Calculated properties

Crystal  Space group  Functional  Remark  Net magnetic moment per formula unit [μB]
HgFe12O13Cl12  P-1  r2SCAN+U+rVV10  the magnetic order is undecided  10.00
DyMg  Pm-3m  DFT (r2SCAN)  4f moments left out  0.00
CuMnNp2O8  P-1  r2SCAN+U  -  1.00
Fe3NiB2  Fmm2  optB86b-vdW  -  6.11
Ba32Y15IrO48F16  Cm  DFT (r2SCAN)  -  0.00
CdZnS2  Pmc21  hybrid DFT (HSE06)  -  0.00
CsTaN2  I-42d  r2SCAN+rVV10  -  0.00
CrMo2O8  C2/m  r2SCAN+U  -  0.00
Sc2Ir5AlB2  P4/mbm  DFT (r2SCAN)  -  0.00
Pt2NiSb2  Ibam  DFT-PBE  -  0.00
NaAlO2  Cm  DFT (r2SCAN)  -  0.00
beta-CrPO4  -  rSCAN  not the ground state  3.0
Ni2GaSe3  Cc  DFT (r2SCAN)  -  0.00
Co2AlSi  Fm-3m  DFT (r2SCAN)  -  1.23
Ca4IrIn  F-43m  DFT-PBEsol  -  0.00
delta′-LiAl3  -  DFT (r2SCAN)  -  0.00
Co5Ni  Cmmm  DFT-PBEsol  -  8.71
Ir5RhCo4  Amm2  hybrid DFT (HSE06)  doubtful: the cell isn't fully relaxed; another spin order may be lower  10.34
CrPSe3  P-1  r2SCAN+rVV10  -  3.0
GdPt2In  P63/mmc  PBEsol+SOC  -  7.07
MoCrB2  I41md  DFT-PBE  -  0.00
NaLiBi2Se4  R3m  r2SCAN+rVV10  -  0.00
MoI2  Cmce  HSE06+D3  -  0.00
Co7Ni3  C2/m  N12  another spin order may be lower  12.63